DFT results

formula, space group, system, theory, remark, result
CuScHfS4, No. 74, Cu_Sc defect, r2SCAN with HSE06 band edges, further charges may be stable, relaxation energy (electron capture at charge 0) 0.15 eV; emission width at 300 K (electron capture at charge 0) 0.20 eV
Li2B6O9F2, No. 9, B_i defect, r2SCAN with HSE06 band edges, further charges may be stable, relaxation energy (hole capture at charge 0) 2.82 eV; mean phonon energy (hole capture at charge 0) 89 meV; classical barrier to nonradiative capture (hole capture at charge 0) 0.79 eV; emission peak if radiative (hole capture at charge 0) 2.98 eV; emission width at 300 K (hole capture at charge 0) 1.22 eV